1. Rb3Sr3IrO8 (space group R-3m): r2SCAN plasma energy ħω_p 0.95 eV, root-mean-square Fermi velocity 1.10 ×10⁵ m/s, bulk resistivity × electron mean free path 62.8 ×10⁻¹⁶ Ω m², ω_p,min 0.75 eV, maximum Drude plasma frequency 1.04 eV, ρλ along the most favorable axis 55.0 ×10⁻¹⁶ Ω m²
2. La3Pt4In4 (space group Immm): r2SCAN plasma energy ħω_p 3.37 eV, root-mean-square Fermi velocity 4.60 ×10⁵ m/s, bulk resistivity × electron mean free path 21.3 ×10⁻¹⁶ Ω m², ω_p,min 2.71 eV, maximum Drude plasma frequency 4.25 eV, ρλ along the most favorable axis 13.3 ×10⁻¹⁶ Ω m²
3. Sc4Hf4Zr (space group C2/m): r2SCAN plasma energy ħω_p 2.52 eV, root-mean-square Fermi velocity 2.50 ×10⁵ m/s, bulk resistivity × electron mean free path 20.3 ×10⁻¹⁶ Ω m², ω_p,min 1.59 eV, maximum Drude plasma frequency 3.34 eV, ρλ along the most favorable axis 11.7 ×10⁻¹⁶ Ω m²
4. MgAg2 (space group I4/mmm): r2SCAN plasma energy ħω_p 8.61 eV, root-mean-square Fermi velocity 13.2 ×10⁵ m/s, bulk resistivity × electron mean free path 8.91 ×10⁻¹⁶ Ω m², ω_p,min 8.38 eV, maximum Drude plasma frequency 9.07 eV, ρλ along the most favorable axis 8.01 ×10⁻¹⁶ Ω m²
5. ordered YAu2Ga0.5Al1.5 (space group P-4m2): r2SCAN plasma energy ħω_p 5.47 eV, root-mean-square Fermi velocity 7.41 ×10⁵ m/s, bulk resistivity × electron mean free path 12.7 ×10⁻¹⁶ Ω m², ω_p,min 4.32 eV, maximum Drude plasma frequency 5.96 eV, ρλ along the most favorable axis 10.8 ×10⁻¹⁶ Ω m²
6. In2SbTe (space group P4/mmm): r2SCAN+rVV10 plasma energy ħω_p 6.04 eV, root-mean-square Fermi velocity 11.2 ×10⁵ m/s, bulk resistivity × electron mean free path 16.2 ×10⁻¹⁶ Ω m², ω_p,min 5.82 eV, maximum Drude plasma frequency 6.15 eV, ρλ along the most favorable axis 15.3 ×10⁻¹⁶ Ω m²
7. NiPdPt2 (space group R-3m): r2SCAN plasma energy ħω_p 6.91 eV, root-mean-square Fermi velocity 6.81 ×10⁵ m/s, bulk resistivity × electron mean free path 7.55 ×10⁻¹⁶ Ω m², ω_p,min 4.43 eV, maximum Drude plasma frequency 7.86 eV, ρλ along the most favorable axis 5.85 ×10⁻¹⁶ Ω m²
8. ScAu2Zn4 (space group P42/mnm): r2SCAN plasma energy ħω_p 4.54 eV, root-mean-square Fermi velocity 6.66 ×10⁵ m/s, bulk resistivity × electron mean free path 17.3 ×10⁻¹⁶ Ω m², ω_p,min 4.17 eV, maximum Drude plasma frequency 5.21 eV, ρλ along the most favorable axis 14.6 ×10⁻¹⁶ Ω m²
9. LaY2Pt (space group Cmcm): r2SCAN plasma energy ħω_p 2.55 eV, root-mean-square Fermi velocity 2.95 ×10⁵ m/s, bulk resistivity × electron mean free path 24.1 ×10⁻¹⁶ Ω m², ω_p,min 2.15 eV, maximum Drude plasma frequency 2.84 eV, ρλ along the most favorable axis 20.6 ×10⁻¹⁶ Ω m²
10. stannite Cu2ZnGeTe4: r2SCAN+rVV10 plasma energy ħω_p 0.53 eV, root-mean-square Fermi velocity 2.88 ×10⁵ m/s, bulk resistivity × electron mean free path 556 ×10⁻¹⁶ Ω m², ω_p,min 0.49 eV, maximum Drude plasma frequency 0.55 eV, ρλ along the most favorable axis 539 ×10⁻¹⁶ Ω m²
11. Ca2Pd4AlSi3 (space group P-4m2): r2SCAN plasma energy ħω_p 5.08 eV, root-mean-square Fermi velocity 5.99 ×10⁵ m/s, bulk resistivity × electron mean free path 11.8 ×10⁻¹⁶ Ω m², ω_p,min 4.33 eV, maximum Drude plasma frequency 5.42 eV, ρλ along the most favorable axis 10.0 ×10⁻¹⁶ Ω m²
12. La4In2C (space group I41/amd): r2SCAN plasma energy ħω_p 2.39 eV, root-mean-square Fermi velocity 2.92 ×10⁵ m/s, bulk resistivity × electron mean free path 26.4 ×10⁻¹⁶ Ω m², ω_p,min 1.73 eV, maximum Drude plasma frequency 2.65 eV, ρλ along the most favorable axis 21.8 ×10⁻¹⁶ Ω m²